When α-gallium oxyhydroxide is calculated with r²SCAN+rVV10, the net moment per formula unit is 0.00 μB.
We ran r²SCAN+D3(BJ)-ATM on tetragonal MgTiPt2 in P4/mmm (remark: other calculations of this phase find no net moment) and found that its net moment per formula unit is 0.60 μB.
We ran DFT-r2SCAN on cubic ScPt2Ga in Fm-3m and found that its net moment per formula unit is 0.00 μB.
When Rb2MgGeTe4 in I-42m is calculated with DFT-r2SCAN, the net moment per formula unit is 0.00 μB.
When monoclinic CrAu4 in C2/m is calculated with DFT-r2SCAN, the net moment per formula unit is 0.00 μB.
We ran DFT-PBE on TlPbI3 in Cmcm and found that its net moment per formula unit is 0.00 μB.
We ran DFT-PBEsol on tetragonal Rh3BeH in P4/mmm and found that its net moment per formula unit is 0.00 μB.
When tetragonal Rh2NiGa in P4/mmm is calculated with DFT-r2SCAN, the net moment per formula unit is 1.87 μB.